DFT results

RPBE gives La1 S6 Ti2 Y1 [Fm-3m, no. 225] a cell volume V of 850.3 Å³ and a number of formula units Z of 4. r2SCAN+rVV10 predicts that In1 O6 Sc1 Te1 [P321, no. 150] has a unit cell volume of 324.5 Å³ and a number of formula units Z of 3. r2SCAN+U predicts that SrCoO2F [Pnma] has a conventional cell volume of 506.0 Å³ and a number of atoms in the cell of 40. r2SCAN+rVV10 predicts that Mn4 S5 Sr1 [R-3m, no. 166] has a volume of the unit cell (hexagonal axes, Z = 3) of 567.0 Å³. r²SCAN predicts that Be1 Co3 Si4 [R3m, no. 160] has a unit-cell volume (hexagonal axes) of 553.4 Å³ and a number of formula units Z of 6. LAK predicts that Bi2 Ga1 Ge1 [Fm-3m, no. 225] has a cell volume (Z = 4) of 445.6 Å³ and a volume per atom of 27.85 Å³. r²SCAN gives gamma-Y2Si2O7 [P21/c] a conventional cell volume (Z = 2) of 283.9 Å³. GGA-PBEsol gives Ba2 Ga1 S5 Y1 [Cmc21, no. 36] a unit-cell volume of 914.9 Å³ and a number of atoms in the cell of 36.